{"formula": "CaMgAg4", "sg": "F-43m", "xc": "GGA-PBEsol", "Drude plasma energy (mean over directions) [eV]": 5.871, "resistivity times mean free path, ρλ (mean over directions) [10⁻¹⁶ Ω m²]": 11.22, "Poisson's ratio (Hill average)": 0.341, "longitudinal speed of sound in a polycrystal [km/s]": 4.020, "transverse speed of sound in a polycrystal [km/s]": 1.973, "elastic Debye temperature [K]": 243.4}